Simulation summary

NEVPT2 run on Ca2MgO3 in P-3m1 finished: position of the ³T_2(³F) band of Ni²⁺ = 0.918 eV, Ni²⁺ ³T_1(F) absorption band energy = 1.56 eV, energy of the ³T_1(³P) absorption band of Ni²⁺ = 3.19 eV